First-principles data

Q: What does r2SCAN+rVV10 give for Cu2FeGeTe4 (I-42m)?
A: The unit cell volume (16 atoms) is 424.5 Å³.

Q: What does r²SCAN give for Zr3SiC (Pm-3m)?
A: The unit cell volume is 88.95 Å³ and the number of atoms in the cell is 5.

Q: What does PET-MAD-S 1.6 (machine-learned potential) give for InGa2AlSe6 (R3)?
A: The unit cell volume (hexagonal axes) is 668.5 Å³ and the number of formula units Z is 3.

Q: What does PBEsol give for Ni6AlSb (Pmm2)?
A: The unit cell volume is 93.41 Å³ and the number of atoms in the cell is 8.

Q: What does PBEsol give for CsI2 (C2/m)?
A: The unit cell volume (12 atoms) is 623.8 Å³.

Task: estimate the r²SCAN result for zinc-blende GaP (F-43m).
Answer: unit cell volume (8 atoms) 162.0 Å³

Task: estimate the r²SCAN result for La3Pd2CuIn3 (P-62m).
Answer: unit cell volume 215.2 Å³ and number of atoms in the cell 9

Q: What does r2SCAN+rVV10 give for Ba3Sc2S6 (I4/mmm)?
A: The unit cell volume (22 atoms) is 602.4 Å³.

Task: estimate the r²SCAN result for CsSrMnCrN4 (P21/m).
Answer: unit cell volume (Z = 4) 536.0 Å³

Q: What does r²SCAN give for NbAl (Cmmm)?
A: The unit cell volume is 200.3 Å³, the number of formula units Z is 6 and the volume per atom is 16.69 Å³.

Q: What does r2SCAN+U give for CaNiScO4 (P2/c)?
A: The unit cell volume (14 atoms) is 176.7 Å³.

Q: What does PBE give for Li2CoCl4 (Cmmm)?
A: The unit cell volume (14 atoms) is 272.4 Å³.